Computed values

crystal, space group, case, functional, result
Ti(SeO3)2, P21/c, at 300 K, r²SCAN, third- to second-order force ratio F_3/F_2 in percent at classical thermal displacements 15; Γ_4ph as a percentage of Γ_total for heat-carrying phonons 31; percentage of lattice thermal conductivity from wave-like tunnelling 37
Sr2NiCuSb2, P-6m2, +2.4% biaxial strain in the (0001) plane, r²SCAN, lowest optical-branch frequency at the BZ center (negative for an imaginary mode) 61.35 1/cm